{"compound": "Ni₃Cu₃Co", "space_group": "Imm2, No. 44", "method": "PBEsol", "formation enthalpy [eV/atom]": 0.05}
{"compound": "TiK₂HF₇", "space_group": "P2₁/m, No. 11", "method": "r2SCAN", "2p-projected electron count per F site in the occupied bands": 5.6, "DOS-weighted average of E − E_VBM over occupied F 2p states [eV]": -1.19}
{"compound": "Ca₂PO₄Cl", "space_group": "Pbcm, No. 57", "method": "r2SCAN", "K/G": 1.63, "longitudinal speed of sound [km/s]": 6.63, "transverse elastic wave velocity vt [km/s]": 3.85, "average sound speed v_avg [km/s]": 4.27, "T_Debye [K]": 521, "minimal lattice thermal conductivity (k_min) [W/(m·K)]": 1.3}
{"compound": "amorphous Al₂O₃–Y₂O₃–ZrO₂ (67.9 mol% Al₂O₃, 10.7 mol% Y₂O₃, 21.4 mol% ZrO₂)", "method": "r2SCAN+rVV10", "remark": "a learned potential made the glass; this method failed its lab check; its conductivities tend to be low", "Allen-Feldman thermal conductivity at 300 K [W/(m·K)]": 1.19, "thermal diffusivity at 300 K [mm²/s]": 0.494}
{"compound": "rhombohedral lanthanum gallium oxide", "space_group": "R3̄c, No. 167", "system": "electrons", "method": "HSE06 + spin-orbit coupling", "Seebeck coefficient at 300 K and a carrier concentration of 1e+18 cm⁻³ [μV K⁻¹]": -398, "Seebeck coefficient at 300 K and a carrier concentration of 1e+19 cm⁻³ [μV K⁻¹]": -206, "Seebeck coefficient at 300 K and a carrier concentration of 1e+20 cm⁻³ [μV K⁻¹]": -66}
{"compound": "(101̄1)-oriented CoFe₂Mn₂ surface", "space_group": "R3̄m, No. 166", "system": "film thickness 8.4 Å", "method": "PBEsol", "remark": "doubtful", "work function [eV]": 4.41}
{"compound": "Cs4K2CuSi2O8", "space_group": "P42/mnm", "method": "r2SCAN+U", "dNN(Si–O) [angstrom]": 1.63, "dNN(Cu–O) [angstrom]": 1.97, "dNN(K–O) [angstrom]": 2.71, "dNN(Cs–O) [angstrom]": 2.99}
{"compound": "TiPdNi₂O₆", "space_group": "R3, No. 146", "method": "r2SCAN+U", "Curie temperature [K]": 30, "molecular-field ordering temperature [K]": 41, "Curie-Weiss temperature θCW [K]": -43, "width of the magnon spectrum [meV]": 12}